Calculated properties

Crystal, Symmetry, Functional, Energy of mixing from NbCoGe and TaCoGe in the F-43m structure [meV/atom]
cubic ordered Ta₀.₂₅Nb₀.₇₅CoGe, No. 215, OFR2, -0.291